First-principles data

Ir2In2Ga [#71]
functional: DFT-r2SCAN
principal EFG component Vzz at the In site: -7.93 ×10²¹ V/m²
electric field gradient asymmetry η at the indium nucleus: 0.57
In quadrupolar coupling magnitude: 148 MHz
position of the highest-frequency peak in the indium NQR spectrum: 24.0 MHz
principal EFG component Vzz at the Ga site: 20.4 ×10²¹ V/m²
electric field gradient asymmetry η at the gallium nucleus: 0.53

GdTcRhSi2 [#119]
functional: DFT-r2SCAN
principal EFG component Vzz at the Gd site: -17.3 ×10²¹ V/m²
electric field gradient asymmetry η at the gadolinium nucleus: 0.00
Gd quadrupolar coupling magnitude: 530 MHz
position of the highest-frequency peak in the gadolinium NQR spectrum: 265 MHz
principal EFG component Vzz at the Tc site: 6.65 ×10²¹ V/m²
electric field gradient asymmetry η at the technetium nucleus: 0.00

C18H17BrN2O2 [#4]
functional: r2SCAN+rVV10
principal EFG component Vzz at the Br site: 72.3 ×10²¹ V/m²
electric field gradient asymmetry η at the bromine nucleus: 0.05
Br quadrupolar coupling magnitude: 540 MHz
position of the highest-frequency peak in the bromine NQR spectrum: 270 MHz

ordered Ge0.25Si0.75O2 [#154]
functional: DFT-r2SCAN
principal EFG component Vzz at the Ge site: 1.42 ×10²¹ V/m²
electric field gradient asymmetry η at the germanium nucleus: 0.54
Ge quadrupolar coupling magnitude: 6.75 MHz
position of the highest-frequency peak in the germanium NQR spectrum: 1.10 MHz

C10H13NO [P21]
functional: r2SCAN+rVV10
principal EFG component Vzz at the O site: -14.3 ×10²¹ V/m²
electric field gradient asymmetry η at the oxygen nucleus: 0.44
O quadrupolar coupling magnitude: 8.82 MHz
position of the highest-frequency peak in the oxygen NQR spectrum: 2.56 MHz
principal EFG component Vzz at the N site: -6.92 ×10²¹ V/m²
electric field gradient asymmetry η at the nitrogen nucleus: 0.28

Ca2Ni4Ga3Ge [#115]
functional: DFT-r2SCAN
principal EFG component Vzz at the Ca site: 0.62 ×10²¹ V/m²
electric field gradient asymmetry η at the calcium nucleus: 0.62
Ca quadrupolar coupling magnitude: 0.611 MHz
position of the highest-frequency peak in the calcium NQR spectrum: 0.126 MHz
principal EFG component Vzz at the Ge site: -5.64 ×10²¹ V/m²
electric field gradient asymmetry η at the germanium nucleus: 0.00

EuAu [Pnma]
functional: DFT-r2SCAN
principal EFG component Vzz at the Eu site: 6.18 ×10²¹ V/m²
electric field gradient asymmetry η at the europium nucleus: 0.80
Eu quadrupolar coupling magnitude: 135 MHz
position of the highest-frequency peak in the europium NQR spectrum: 36.9 MHz

BaSr(CN2)Br2 [Cm]
functional: DFT-r2SCAN
principal EFG component Vzz at the Ba site: 3.38 ×10²¹ V/m²
electric field gradient asymmetry η at the barium nucleus: 0.89
Ba quadrupolar coupling magnitude: 19.3 MHz
position of the highest-frequency peak in the barium NQR spectrum: 10.8 MHz
principal EFG component Vzz at the Sr site: 3.41 ×10²¹ V/m²
electric field gradient asymmetry η at the strontium nucleus: 0.29

C10H10AgN3O5 [#2]
functional: r2SCAN+rVV10
principal EFG component Vzz at the Ag site: -22.5 ×10²¹ V/m²
electric field gradient asymmetry η at the silver nucleus: 0.39

La3WO6(BO3) [P63]
functional: DFT-r2SCAN
principal EFG component Vzz at the La site: -12.4 ×10²¹ V/m²
electric field gradient asymmetry η at the lanthanum nucleus: 0.27
La quadrupolar coupling magnitude: 61.8 MHz
position of the highest-frequency peak in the lanthanum NQR spectrum: 13.2 MHz
principal EFG component Vzz at the W site: -33.6 ×10²¹ V/m²
electric field gradient asymmetry η at the tungsten nucleus: 0.00

YMg4Zn2 [#136]
functional: DFT-r2SCAN
principal EFG component Vzz at the Zn site: 2.67 ×10²¹ V/m²
electric field gradient asymmetry η at the zinc nucleus: 0.32
Zn quadrupolar coupling magnitude: 7.87 MHz
position of the highest-frequency peak in the zinc NQR spectrum: 2.32 MHz

C12H12NaO12Y [#20]
functional: r2SCAN+rVV10
principal EFG component Vzz at the Na site: -0.66 ×10²¹ V/m²
electric field gradient asymmetry η at the sodium nucleus: 0.28
Na quadrupolar coupling magnitude: 1.65 MHz
position of the highest-frequency peak in the sodium NQR spectrum: 0.837 MHz
principal EFG component Vzz at the Y site: -3.58 ×10²¹ V/m²
electric field gradient asymmetry η at the yttrium nucleus: 0.80

Ti2Pt9Cu [#123]
functional: DFT-r2SCAN
principal EFG component Vzz at the Ti site: -0.08 ×10²¹ V/m²
electric field gradient asymmetry η at the titanium nucleus: 0.00
Ti quadrupolar coupling magnitude: 0.493 MHz
position of the highest-frequency peak in the titanium NQR spectrum: 0.106 MHz
principal EFG component Vzz at the Cu site: 1.18 ×10²¹ V/m²
electric field gradient asymmetry η at the copper nucleus: 0.00

CaRhIrGa2 [#119]
functional: DFT-r2SCAN
principal EFG component Vzz at the Ca site: -3.27 ×10²¹ V/m²
electric field gradient asymmetry η at the calcium nucleus: 0.00
Ca quadrupolar coupling magnitude: 3.23 MHz
position of the highest-frequency peak in the calcium NQR spectrum: 0.692 MHz
principal EFG component Vzz at the Rh site: 7.29 ×10²¹ V/m²
electric field gradient asymmetry η at the rhodium nucleus: 0.00

Ti2Fe5AlB2 [#127]
functional: DFT-r2SCAN
principal EFG component Vzz at the Ti site: 1.60 ×10²¹ V/m²
electric field gradient asymmetry η at the titanium nucleus: 0.53
Ti quadrupolar coupling magnitude: 9.58 MHz
position of the highest-frequency peak in the titanium NQR spectrum: 1.99 MHz
principal EFG component Vzz at the Al site: 0.06 ×10²¹ V/m²
electric field gradient asymmetry η at the aluminum nucleus: 0.00

Ba2Ag4In3Sn [#115]
functional: DFT-r2SCAN
principal EFG component Vzz at the Ba site: 1.38 ×10²¹ V/m²
electric field gradient asymmetry η at the barium nucleus: 0.91
Ba quadrupolar coupling magnitude: 7.88 MHz
position of the highest-frequency peak in the barium NQR spectrum: 4.45 MHz
principal EFG component Vzz at the Sn site: -14.1 ×10²¹ V/m²
electric field gradient asymmetry η at the tin nucleus: 0.00

In6SnBr8 [#148]
functional: r2SCAN+rVV10
principal EFG component Vzz at the In site: -3.61 ×10²¹ V/m²
electric field gradient asymmetry η at the indium nucleus: 0.88
In quadrupolar coupling magnitude: 67.3 MHz
position of the highest-frequency peak in the indium NQR spectrum: 10.5 MHz
principal EFG component Vzz at the Sn site: 1.12 ×10²¹ V/m²
electric field gradient asymmetry η at the tin nucleus: 0.00

Zr2Mo4C3As3 [#15]
functional: DFT-r2SCAN
principal EFG component Vzz at the Zr site: -3.83 ×10²¹ V/m²
electric field gradient asymmetry η at the zirconium nucleus: 0.14
Zr quadrupolar coupling magnitude: 16.3 MHz
position of the highest-frequency peak in the zirconium NQR spectrum: 4.87 MHz

K2Cd2TeO6 [C2/m]
functional: DFT-r2SCAN
principal EFG component Vzz at the Te site: 2.07 ×10²¹ V/m²
electric field gradient asymmetry η at the tellurium nucleus: 0.56

NbMo3Ga2C2 [#156]
functional: DFT-r2SCAN
principal EFG component Vzz at the Nb site: 4.23 ×10²¹ V/m²
electric field gradient asymmetry η at the niobium nucleus: 0.00
Nb quadrupolar coupling magnitude: 32.8 MHz
position of the highest-frequency peak in the niobium NQR spectrum: 5.46 MHz

FeNiSn4 [#124]
functional: DFT-r2SCAN
principal EFG component Vzz at the Fe site: 0.35 ×10²¹ V/m²
electric field gradient asymmetry η at the iron nucleus: 0.00
principal EFG component Vzz at the Ni site: -3.54 ×10²¹ V/m²
electric field gradient asymmetry η at the nickel nucleus: 0.00
Ni quadrupolar coupling magnitude: 13.9 MHz
position of the highest-frequency peak in the nickel NQR spectrum: 6.93 MHz

LiBa2AsO [P21/m]
functional: r2SCAN+rVV10
principal EFG component Vzz at the Li site: 0.43 ×10²¹ V/m²
electric field gradient asymmetry η at the lithium nucleus: 0.78
Li quadrupolar coupling magnitude: 0.416 MHz
position of the highest-frequency peak in the lithium NQR spectrum: 0.228 MHz
principal EFG component Vzz at the As site: -3.56 ×10²¹ V/m²
electric field gradient asymmetry η at the arsenic nucleus: 0.82

EuTi(BO3)2 [R-3]
functional: DFT-r2SCAN
principal EFG component Vzz at the Eu site: -4.56 ×10²¹ V/m²
electric field gradient asymmetry η at the europium nucleus: 0.00
Eu quadrupolar coupling magnitude: 99.7 MHz
position of the highest-frequency peak in the europium NQR spectrum: 29.9 MHz
principal EFG component Vzz at the Ti site: 0.36 ×10²¹ V/m²
electric field gradient asymmetry η at the titanium nucleus: 0.00

NaYAs2O7 [#5]
functional: DFT-r2SCAN
principal EFG component Vzz at the As site: 13.2 ×10²¹ V/m²
electric field gradient asymmetry η at the arsenic nucleus: 0.10
As quadrupolar coupling magnitude: 99.3 MHz
position of the highest-frequency peak in the arsenic NQR spectrum: 49.7 MHz

La2MgSb2 [#127]
functional: r2SCAN+rVV10
principal EFG component Vzz at the La site: -8.47 ×10²¹ V/m²
electric field gradient asymmetry η at the lanthanum nucleus: 0.17
La quadrupolar coupling magnitude: 42.2 MHz
position of the highest-frequency peak in the lanthanum NQR spectrum: 9.02 MHz
principal EFG component Vzz at the Mg site: -0.53 ×10²¹ V/m²
electric field gradient asymmetry η at the magnesium nucleus: 0.00

Nb3C2 [#167]
functional: DFT-r2SCAN
principal EFG component Vzz at the Nb site: 8.29 ×10²¹ V/m²
electric field gradient asymmetry η at the niobium nucleus: 0.80
Nb quadrupolar coupling magnitude: 64.1 MHz
position of the highest-frequency peak in the niobium NQR spectrum: 10.1 MHz
principal EFG component Vzz at the C site: 0.33 ×10²¹ V/m²
electric field gradient asymmetry η at the carbon nucleus: 0.00

PdPt2Sn4 [#166]
functional: DFT-r2SCAN
principal EFG component Vzz at the Pd site: -9.80 ×10²¹ V/m²
electric field gradient asymmetry η at the palladium nucleus: 0.00
Pd quadrupolar coupling magnitude: 156 MHz
position of the highest-frequency peak in the palladium NQR spectrum: 46.9 MHz

ordered TiIrCuGa0.5Al0.5 [#115]
functional: DFT-r2SCAN
principal EFG component Vzz at the Cu site: -0.27 ×10²¹ V/m²
Cu quadrupolar coupling magnitude: 1.44 MHz
position of the highest-frequency peak in the copper NQR spectrum: 0.723 MHz
principal EFG component Vzz at the Ga site: 0.27 ×10²¹ V/m²
electric field gradient asymmetry η at the gallium nucleus: 0.00

AgVTe4 [#12]
functional: r2SCAN+rVV10
principal EFG component Vzz at the Ag site: -12.9 ×10²¹ V/m²
electric field gradient asymmetry η at the silver nucleus: 0.02
principal EFG component Vzz at the V site: -5.08 ×10²¹ V/m²
electric field gradient asymmetry η at the vanadium nucleus: 0.42
V quadrupolar coupling magnitude: 6.39 MHz
position of the highest-frequency peak in the vanadium NQR spectrum: 1.34 MHz

Rb2AgCaI5 [#36]
functional: r2SCAN+rVV10
principal EFG component Vzz at the Ag site: 7.71 ×10²¹ V/m²
electric field gradient asymmetry η at the silver nucleus: 0.41
principal EFG component Vzz at the Ca site: -1.18 ×10²¹ V/m²
electric field gradient asymmetry η at the calcium nucleus: 0.69
Ca quadrupolar coupling magnitude: 1.16 MHz
position of the highest-frequency peak in the calcium NQR spectrum: 0.236 MHz

Na4Y3CrS8 [R-3m]
functional: DFT-r2SCAN
principal EFG component Vzz at the Y site: 3.15 ×10²¹ V/m²
electric field gradient asymmetry η at the yttrium nucleus: 0.27
principal EFG component Vzz at the Cr site: -0.60 ×10²¹ V/m²
electric field gradient asymmetry η at the chromium nucleus: 0.00
Cr quadrupolar coupling magnitude: 2.17 MHz
position of the highest-frequency peak in the chromium NQR spectrum: 1.08 MHz

Mg5MnCl12 [#12]
functional: r2SCAN+U+rVV10
principal EFG component Vzz at the Mn site: 0.90 ×10²¹ V/m²
electric field gradient asymmetry η at the manganese nucleus: 0.00
Mn quadrupolar coupling magnitude: 7.21 MHz
position of the highest-frequency peak in the manganese NQR spectrum: 2.16 MHz